DFT results

formula, space group, theory, result
MnSe2O5, "C2/c, monoclinic", r2SCAN+U, m*_DOS (electrons) 8.6 m_e; 300 K effective density of conduction-band states NC 6.4e+20 cm^-3; separation between the lowest conduction band and the next one of the same spin 0.00 eV; hole mass 4.1 m_e; effective hole mass for density of states calculations 6.0 m_e; effective DOS Nv (T = 300 K) 3.7e+20 cm^-3
SiS2-type BeI2, -, r2SCAN+rVV10, m*_DOS (electrons) 1.4 m_e; 300 K effective density of conduction-band states NC 4.4e+19 cm^-3; energy of the next conduction band above the lowest one 0.42 eV; hole mass 2.0 m_e; effective hole mass for density of states calculations 6.7 m_e; effective DOS Nv (T = 300 K) 4.3e+20 cm^-3
RhCuRbCl6, "C2, monoclinic", r2SCAN+rVV10, m*_DOS (electrons) 10 m_e; 300 K effective density of conduction-band states NC 8e+20 cm^-3; separation between the lowest conduction band and the next one of the same spin 1.31 eV; exchange splitting between the conduction band minima of the two spin channels 1.34 eV; hole mass 11 m_e; effective hole mass for density of states calculations 5.1 m_e
SnMn2Tl3Br9, "P-3m1, trigonal", r2SCAN+U+rVV10, m*_DOS (electrons) 0.35 m_e; 300 K effective density of conduction-band states NC 5.1e+18 cm^-3; separation between the lowest conduction band and the next one of the same spin 0.30 eV; hole mass 1.7 m_e; effective hole mass for density of states calculations 2.5 m_e; effective DOS Nv (T = 300 K) 9.9e+19 cm^-3